First-principles data

With r2SCAN+rVV10, we obtain for La2SiP (Cmcm) a mean interband ε2 from 800 to 2500 nm of 14.
With HSE06, we obtain for Ga4HCl6 (Pmn2_1) a calculated least direct gap of 4.36 eV and a calculated band gap with spin-orbit coupling of 4.25 eV.
With r2SCAN, we obtain for Ca4PTe2Cl (I4/mmm) a hole mass (harmonic mean over directions) of 0.869 m_e.
Calculations on Ga2BNP2 (Cm) with optPBE-vdW yield a calculated smallest direct gap of 0.706 eV.
Calculations on Ir4Bi4Se3S (R3) with mBJ yield a calculated band gap of 0.82 eV.
With r2SCAN+U, we obtain for MnPtGeO6 (P-31c) (600 K) a median free path (heat carriers) of 20 nm, a median speed (heat carriers) of 3.4 km/s and a median lifetime (heat carriers) of 5.6 ps.
With r2SCAN, we obtain for In8Al2P8BiSb (Pm) ((010)-plane biaxial strain: +1%) a longest distance from Bi to its first shell of neighbours of 2.901 Å.
Calculations on amorphous Hf65Ta35 oxide with r2SCAN+rVV10 (remark: a learned potential made the glass) yield a density of 9.00 g/cm³.